Computed values

| Crystal | Symmetry | System | Theory | Binding energy per atom relative to free atoms [eV atom⁻¹] |
|---|---|---|---|---|
| ZnLa2BaO5 | I4/mcm | - | r²SCAN | 5.91 |
| Rh3Nb | Pm-3m | on the r2SCAN structure | RPA | 6.53 |
| CaSiN2 | Pbca | - | r2SCAN+rVV10 | 5.65 |
| CuBa2TeO6 | C2/m | - | r2SCAN+rVV10 | 4.90 |
| AgIO3 | Pca21 | - | r²SCAN | 2.86 |
| NiPS3 | C2/m | - | r2SCAN+rVV10 | 3.97 |